Simulation summary

orthorhombic SrAg2GeS4 (space group I222) by strained cells' stresses (r²SCAN) -> input longitudinal modulus for the AMSET calculation 73 GPa
tetragonal Mg4PdAl (space group I422) by PBEsol -> min. optical phonon freq. at Γ (imag. as negative) 114.8 cm⁻¹, basal-plane ρ_e-ph at 300 K 7.647 μΩ cm, ρ_c (phonon-limited, 300 K) 7.687 μΩ cm, e-ph coupling constant 0.235, electronic mean free path at T = 300 K 18.34 nm
Ca6PbO8 (space group Fm-3m) by r2SCAN -> m_e* 0.45 m₀
tetragonal RbK2ReO4 (space group I-4), +1.6% biaxial strain in (001), no Poisson relaxation by HSE06 -> min. optical phonon freq. at Γ (imag. as negative) 67.93 cm⁻¹
rhombohedral Na4ScPu3Se8 (space group R-3m) by r²SCAN+rVV10 -> m_e* 8.10 m₀
hexagonal SrCu3Au2 (space group P6/mmm) by r2SCAN -> worst-axis ρ_0λ 17.4 ×10⁻¹⁶ Ω m²
Li5AlO4 (space group P2/m) by PBEsol -> ΔE_f -2.19 eV/atom
tetragonal La6Mg2CoNi (space group I4/m) by r2SCAN (remark: metallic, and in good metals electrons carry most of the heat) -> B/G ratio 4.61, v_l 3.00 km s⁻¹, sound velocity v_T (shear mode) 1.23 km s⁻¹, mean sound velocity v_m 1.39 km s⁻¹, Debye temperature 130 K, minimal lattice thermal conductivity (k_min) 0.30 W m⁻¹ K⁻¹